- Mg₂Ni₃O₈ (space group C2/m), at T = 600 K: r2SCAN+U frequency below which heat is carried in 100 nm grains (50%) 126 cm-1, frequency below which heat is carried in 100 nm grains (90%) 287 cm-1
- La₂O₇ScTa (space group Imma), at T = 300 K: r²SCAN frequency below which heat is carried in 100 nm grains (50%) 77 cm-1, frequency below which heat is carried in 100 nm grains (90%) 343 cm-1
- AlInO₅Sr₂ (space group Cmc2₁), at T = 600 K: r²SCAN frequency below which heat is carried in 100 nm grains (50%) 86 cm-1, frequency below which heat is carried in 100 nm grains (90%) 399 cm-1
- F₆FeV (space group R-3), at T = 600 K: r2SCAN+U frequency below which heat is carried in 100 nm grains (50%) 89 cm-1, frequency below which heat is carried in 100 nm grains (90%) 323 cm-1
- In₄MnS₈Sn (space group R3m), at T = 600 K: r²SCAN frequency below which heat is carried in 100 nm grains (50%) 36 cm-1, frequency below which heat is carried in 100 nm grains (90%) 112 cm-1
- AlO₂SY (space group P4mm), at T = 600 K: r²SCAN frequency below which heat is carried in 100 nm grains (50%) 127 cm-1, frequency below which heat is carried in 100 nm grains (90%) 444 cm-1
- double perovskite Ba₂MgO₆W, at T = 600 K: r²SCAN frequency below which heat is carried in 100 nm grains (50%) 83 cm-1, frequency below which heat is carried in 100 nm grains (90%) 357 cm-1
- Cu₂HgSe₂SnTe₂ (space group C2), at T = 300 K: r2SCAN+rVV10 frequency below which heat is carried in 100 nm grains (50%) 37 cm-1, frequency below which heat is carried in 100 nm grains (90%) 85 cm-1
- CrO₇P₂Tl (space group P2₁/c), at T = 300 K: r2SCAN+U frequency below which heat is carried in 100 nm grains (50%) 114 cm-1, frequency below which heat is carried in 100 nm grains (90%) 355 cm-1
- Cu₂Se₅Sr₂Zr (space group C2/m), at T = 300 K: r²SCAN frequency below which heat is carried in 100 nm grains (50%) 53 cm-1, frequency below which heat is carried in 100 nm grains (90%) 112 cm-1
- AgBaN (space group C2/m), at T = 300 K: r2SCAN+rVV10 frequency below which heat is carried in 100 nm grains (50%) 45 cm-1, frequency below which heat is carried in 100 nm grains (90%) 121 cm-1
- AuKNa₂O₂ (space group Pnnm), at T = 300 K: r²SCAN frequency below which heat is carried in 100 nm grains (50%) 51 cm-1, frequency below which heat is carried in 100 nm grains (90%) 203 cm-1
- Cu₂MgO₄ (space group I4₁/amd), at T = 600 K: r²SCAN frequency below which heat is carried in 100 nm grains (50%) 119 cm-1, frequency below which heat is carried in 100 nm grains (90%) 290 cm-1
- Cr₂O₆ScV (space group R3), at T = 600 K: r2SCAN+U frequency below which heat is carried in 100 nm grains (50%) 128 cm-1, frequency below which heat is carried in 100 nm grains (90%) 283 cm-1
- Bi₂Se₃ (space group P2₁/m), at T = 300 K: r2SCAN+rVV10 frequency below which heat is carried in 100 nm grains (50%) 26 cm-1, frequency below which heat is carried in 100 nm grains (90%) 91 cm-1
- BaMg₃O₁₄P₄ (space group P2₁/c), at T = 600 K: r²SCAN frequency below which heat is carried in 100 nm grains (50%) 64 cm-1, frequency below which heat is carried in 100 nm grains (90%) 310 cm-1